GaTiV3Se8 [R3m] was studied in r2SCAN+SOC, where its magnetic hardness parameter equals 2.02, its bound on the energy product equals 13 kJ/m³ and its spin magnetisation equals 0.25 T.

Within DFT-PBEsol, CaSc2O4 (calcium scandate) [P2_1/m] is found to have a shear modulus (Hill average) of 39.91 GPa, a Young's modulus (Hill average) of 108.2 GPa, a Poisson's ratio (Hill average) of 0.356, a longitudinal speed of sound in a polycrystal of 7.055 km/s and a transverse speed of sound in a polycrystal of 3.338 km/s.